First-principles data

## BaZrV2O8 in P-3m1
DFT (r2SCAN) results
conventional cell volume (12 atoms): 200.8 Å³

## Cs2NaFeF6 in Fm-3m
r2SCAN+U results
conventional cell volume (Z = 4): 663.2 Å³

## WMoI2Br4 in Pmma
r2SCAN+U results
conventional cell volume: 573.0 Å³
number of formula units Z: 2
volume per atom: 35.81 Å³

## Zn3InAlO6 in R3m
SevenNet-0 (machine-learned potential) results
conventional cell volume (hexagonal axes, Z = 3): 395.0 Å³
volume per atom: 11.97 Å³

## AgMnTe2 in R3m
DFT (LDA) results
remark: not the ground state; doubtful
conventional cell volume (hexagonal axes): 269.4 Å³
number of atoms in the cell: 12

## ordered Sn0.25Si0.5Ge0.25 in R3m
PET-OMat-S (machine-learned potential) results
conventional cell volume (hexagonal axes, 12 atoms): 299.1 Å³

## La3Cu3Bi4 in I-43d
HSEsol results
conventional cell volume (Z = 4): 986.8 Å³
volume per atom: 24.67 Å³

## K2PtC2 in P-3m1
PET-OMAD-S (machine-learned potential) results
conventional cell volume (Z = 1): 116.4 Å³

## Rb2K3PuO6 in C2/m
DFT (r2SCAN) results
conventional cell volume (Z = 2): 459.1 Å³

## Sr2H2O2ClBr in P3m1
DFT (PBEsol) results
conventional cell volume (8 atoms): 150.4 Å³

## BaCo2P2 in I4/mmm
DFT (r2SCAN) results
conventional cell volume (Z = 2): 178.6 Å³

## SrPbSn2O6 in P4/mmm
DFT (PBE) results
conventional cell volume (Z = 1): 139.5 Å³
volume per atom: 13.95 Å³

## bismuth(III) telluride (Bi2Te3) in C2/m
DFT (LDA) results
conventional cell volume: 336.5 Å³
number of atoms in the cell: 10

## Ga7SbSe20 in Cm
rev-vdW-DF2 results
conventional cell volume: 1443 Å³
number of atoms in the cell: 56

## In2PBr in Ima2
PET-MAD-S 1.6 (machine-learned potential) results
conventional cell volume: 453.6 Å³
number of atoms in the cell: 16

## WMoSTe2Se in Pm
r2SCAN+D3(BJ) results
conventional cell volume: 137.5 Å³
number of atoms in the cell: 6
volume per atom: 22.92 Å³